DFT results

| Compound | Symmetry | System | Functional | Remark | Result | expt. |
|---|---|---|---|---|---|---|
| Cs3Ca2HgF9 | P-3m1 | - | r2SCAN | - | electron band mass 1.40 m0 | - |
| GaCrSe₃ | P2₁/m, No. 11 | - | r2SCAN+rVV10 | - | Ga–Se nearest-neighbor distance 2.34 angstrom; Cr–Se nearest-neighbor distance 2.53 angstrom | - |
| Ca2CdI6 | C2/m | sheet, 3 layers | r2SCAN+D3(BJ)-ATM | - | cleavage energy Ecl 0.15 J/m2 | - |
| CdSnSe | Cmme, No. 67 | - | r2SCAN+rVV10, from the optical spectrum | - | conduction-electron plasma energy 4.21 eV | - |
| MgSc₆Cu₅(010) surface | Cmmm, No. 65 | 20.8 Å thick layer | r2SCAN | - | surface energy γ 1.33 J/m2 | - |
| 4H-carborundum | - | Sc on the Si site (ScSi) | r2SCAN | - | ε(0/-1) − Ev 0.23 eV | SiC (6H, P63mc): defect level above the valence band 0.24 eV (for Sc, acceptor) |
| V₂SSe₂Te | P3m1, No. 156 | - | HISS | - | largest atomic spin magnetic moment 1.770 Bohr magnetons | - |
| NbMo | Pm3̄m, No. 221 | - | r2SCAN | - | mean atomic volume 16.7 Å³/atom | - |
| Sr₂NCl (strontium nitride chloride) | R3̄m, No. 166 | holes | HSE06+SOC | The holes are so heavy that they may hop rather than move in bands, which the calculation assumes | Seebeck coefficient at 600 K and a carrier concentration of 1e+18 cm⁻³ 941 uV/K; Seebeck coefficient at 600 K and a carrier concentration of 1e+19 cm⁻³ 743 uV/K; Seebeck coefficient at 600 K and a carrier concentration of 1e+20 cm⁻³ 545 uV/K; Seebeck coefficient at 600 K and a carrier concentration of 1e+21 cm⁻³ 348 uV/K | - |
| Ca3CuAl3Ge2 | P-62m | - | r2SCAN | - | electric field gradient Vzz at Ca -0.82 ×10²¹ V/m²; EFG asymmetry (Ca) 0.94; size of the Ca NMR quadrupolar coupling CQ 0.805 MHz; frequency of the uppermost Ca NQR line 0.156 MHz; electric field gradient Vzz at Cu 1.37 ×10²¹ V/m²; EFG asymmetry (Cu) 0.00 | - |
| AsSF | P2₁/m, No. 11 | F-on-S antisite defect (FS) | r2SCAN+rVV10 with HSE06 band edges | - | no-phonon line energy for hole trapping by the defect in charge state -1 2.08 eV; reorganisation energy λ for hole capture by a centre of charge -1 0.76 eV; average phonon energy ⟨ħω⟩ for hole trapping at a defect of charge -1 23 meV; lower-bound estimate of the Huang–Rhys parameter S for hole trapping in charge state -1 32.7; ΔEb (classical, nonradiative hole capture, q = -1) 0.58 eV; vertical emission energy for radiative hole capture by the -1 state 1.32 eV | - |
| LiCeF₅ | I4₁/a, No. 88 | - | r2SCAN | - | heat of formation -3.77 eV atom⁻¹ | - |
| Tl₂HgCd₃Te₅ | Pm, No. 6 | - | r2SCAN+rVV10 | - | magnetization M 0.00 μB per atom | - |
| CoTe₆O₁₃ | P1̄, No. 2 | - | r2SCAN+U | - | magnetization M 0.00 μB per atom | - |
| amorphous Ge19Te69Se12 | - | - | r2SCAN with HSE06's shift | a learned potential made the glass | refractive index at a wavelength of 1550 nm 4.165 | - |
| Bi₄SSeTe₄ | R3m, No. 160 | +2% [112̄0] uniaxial strain | HSE06 | - | computed Eg 0.44 eV | - |
| MoTeSe | R3m, No. 160 | - | r2SCAN+rVV10 and r2SCAN | - | position of the strongest Raman peak 206 cm^-1; percentage share of the strongest Raman line in the spectrum's area 83; absolute Raman efficiency of the dominant peak 8600 ×10⁻⁹ per cm per sr; sum of the scattering efficiencies of all Raman lines 10000 ×10⁻⁹ per cm per sr; mean ε∞ 14.58 | - |
| Hf₂Si (dihafnium silicide) | I4/mcm, No. 140 | +2% uniaxial deformation along [110], cell otherwise fixed | AM05 | - | near-Fermi-level density of states (DOS, window half-width ≈ 0.2 eV) 0.400 states/eV per atom; E_strained − E_unstrained 6.012 meV per atom; longitudinal stress in uniaxial tension (+) or compression (−) 5.272 GPa | - |
| GdMnGe | Pnma, No. 62 | - | r2SCAN | - | ωp 0.98 eV; vF,rms 1.21 ×10⁵ m/s; resistivity–mean free path product (ρλ) 69.8 ×10⁻¹⁶ Ω m²; plasma frequency along the direction where it is lowest 0.51 eV; ħω_p (max) 1.25 eV; ρ0λ along the best axis 48.0 ×10⁻¹⁶ Ω m² | - |
| CaLaMgTaO6 | Pc | - | r2SCAN | - | ε∞ 4.16; ionic contribution to the dielectric constant 19.8; optical refractive index 2.04; optical anisotropy Δn 0.027; reflectance R (hν < Eg) 0.117; electronic polarizability 15.1 Å³ per formula unit | - |
| BaSiH₆ | R3̄m, No. 166 | - | r2SCAN | - | heat of formation -0.30 eV atom⁻¹ | - |
| HfAuIn₂ | P4/mmm, No. 123 | - | r2SCAN | - | mean imaginary dielectric constant ε₂ due to interband transitions at wavelengths of 800 to 2500 nm 22 | - |
| Au₃ZrTe₄ | P4̄3m, No. 215 | - | r2SCAN+rVV10 | - | reflectivity (450 nm) 35 %; reflectivity (550 nm) 40 %; reflectivity (633 nm) 35 %; reflectivity (650 nm) 33 % | - |
| Pnnm RuSb2(010) on F-43m GaSb(110) | - | - | r2SCAN+rVV10 | - | interface separation energy 1.34 J/m2; shortest nearest-neighbor distance across the interface 2.65 angstrom; interface dipole 0.16 eV | - |